Calculated properties

According to HSE06 hybrid DFT, a complex of a Ge dopant on an Y site and a F dopant on an O site (GeY–FO) in bixbyite Y₂O₃ (remark: some electrons of F_O–Ge_Y(-4) may be the host's own; the host may rearrange around F_O–Ge_Y(-4); shallow levels aren't counted) has a lowest stable charge of -4 e.
According to HSE06 hybrid DFT, a complex of an In vacancy and an Al dopant on a Zn site (VIn–AlZn) in InGaZnO₄ [P2/m, #10] (ordered arrangement of the alloy atoms) (remark: Al_Zn–v_In can rearrange into a lower defect; shallow levels aren't counted) has a lowest stable charge of -2 e.
According to HSE06 hybrid DFT, a complex of a Mg dopant on a Ti site and a Ga dopant on a Ti site (MgTi–GaTi) in rutile TiO₂ (remark: sensitive to the host's soft mode; shallow levels aren't counted) has a lowest stable charge of -3 e.
According to HSE06 hybrid DFT, Al on Hf's site next to La on Hf's site in monoclinic HfO2 [P21/c] (remark: shallow levels aren't counted) has a lowest stable charge of -2 e.